* Ti3RuZn4 (space group #123): MACE-MPA-0 (machine-learned potential) cell volume V 121.8 Å³, number of formula units Z 1
* Cu2ZnPbTe4 (space group #42): PET-OMat-S (machine-learned potential) unit-cell volume 966.3 Å³, number of atoms in the cell 32, volume per atom 30.20 Å³
* cubic Laves phase ScCo2: SevenNet-l3i5 (machine-learned potential) volume of the unit cell 326.0 Å³, number of atoms in the cell 24, volume per atom 13.58 Å³
* Sc2GaIn3N6 (space group #8): PET-OMat-S+D3(BJ) (machine-learned potential) cell volume (24 atoms) 282.2 Å³
* Fe3Ga2Si3 (space group #2): r2SCAN volume of the conventional unit cell (16 atoms) 194.9 Å³
* BiSbSe3 (space group #5): PBEsol+D3(BJ) volume of the conventional unit cell 500.8 Å³, number of formula units Z 4, volume per atom 25.04 Å³
* SnGe3S8 (space group #12): PET-MAD-S 1.6+D3(BJ) (machine-learned potential) volume of the conventional unit cell 491.3 Å³, number of formula units Z 2, volume per atom 20.47 Å³
* PbZn3Te4 (space group #160): r²SCAN+rVV10 conventional cell volume (hexagonal axes) 763.1 Å³, number of atoms in the cell 24, volume per atom 31.79 Å³
* MoSi2C3 (space group #156): SevenNet-0 (machine-learned potential) unit cell volume 133.6 Å³, number of atoms in the cell 12
* Nb2AlC MAX phase (space group #194): SevenNet-0 (machine-learned potential) volume of the conventional unit cell (8 atoms) 118.4 Å³, volume per atom 14.80 Å³
* Li2AgCu2 (space group #139): BEEF-vdW cell volume V 142.4 Å³, number of atoms in the cell 10
* AcZnGeI (space group #166): r²SCAN+rVV10 volume of the unit cell (hexagonal axes) 744.7 Å³, number of formula units Z 6
* BN2S2OF7 (space group #11): r²SCAN+rVV10 unit-cell volume 332.3 Å³, number of formula units Z 2
* AgHg2GaSe2S2 (space group Fmm2): r2SCAN volume of the conventional unit cell 813.8 Å³, number of formula units Z 4
* In(SH)S (space group #11): r2SCAN volume of the unit cell (8 atoms) 168.5 Å³, volume per atom 21.06 Å³
* Ba8Pd4TeS3 (space group #12): HSE06 cell volume V 1129 Å³, number of formula units Z 2
* Y3Mg3PdCuGa (space group #174): r2SCAN volume of the conventional unit cell 197.2 Å³, number of atoms in the cell 9, volume per atom 21.91 Å³
* CdHgTe2 (space group #156): PBE unit-cell volume (4 atoms) 146.5 Å³
* SrLa4PtSi4 (space group #63): r2SCAN volume of the conventional unit cell (Z = 4) 1051 Å³, volume per atom 26.28 Å³
* SrCu3 (space group #189): r2SCAN volume of the unit cell 83.36 Å³, number of formula units Z 1
* Hf3TeSe8 (space group #166): r²SCAN+rVV10 unit cell volume (hexagonal axes, 36 atoms) 957.2 Å³
* Mg2Ta2O7 (space group #12): PBEsol cell volume (22 atoms) 298.0 Å³, volume per atom 13.54 Å³
* YTaAl4 (space group #216): r2SCAN conventional cell volume (24 atoms) 424.1 Å³
* K2TaSbO6 (space group #225): MACE-MPA-0 (machine-learned potential) cell volume V (Z = 4) 521.6 Å³, volume per atom 13.04 Å³
* ScIn4N5 (space group I4/m): PET-MAD-S 1.6 (machine-learned potential) unit cell volume (20 atoms) 246.5 Å³
* Y2Ge3 (space group #12): PBEsol cell volume V (Z = 2) 210.2 Å³
* CaLa2GeN (space group #123): r2SCAN volume of the unit cell 121.5 Å³, number of formula units Z 1
* SrSn2Ge2 (space group #164): PBEsol cell volume V 135.6 Å³, number of atoms in the cell 5
* Sc4BN5 (space group #14): r2SCAN cell volume (Z = 8) 863.2 Å³
* BaAl4 (space group I4/mmm): CHGNet 0.3.0 (machine-learned potential) conventional cell volume 239.2 Å³, number of atoms in the cell 10, volume per atom 23.92 Å³
* Ag3Zn (space group #139): vdW-DF3-opt2 unit cell volume 131.6 Å³, number of formula units Z 2, volume per atom 16.45 Å³
* HfZrSe2Te2 (space group C2/m): rev-vdW-DF2 unit cell volume 343.8 Å³, number of formula units Z 2